We ran r2SCAN with HSE06 band edges on the point defect Va_Ru in half-Heusler TaRuSb (growth conditions giving the lowest defect formation energy) and found that its energy of defect formation with the Fermi level at the gap centre is 2.37 eV.
When CsGdNiO3 in Cmcm is calculated with r2SCAN+U, the E_form is -2.24 eV per atom.
When K₂NaVOF₅ in No. 107 is calculated with r2SCAN+U, the electric field gradient V_zz at O is -2.56 ×10²¹ V/m², the EFG asymmetry parameter η at the O site is 0.00, the abs(C_Q) for O is 1.59 MHz and the highest O NQR frequency is 0.476 MHz.
We ran DFT-r2SCAN on NaAu₂F₇ in No. 15 and found that its V/N is 15.4 A^3/atom.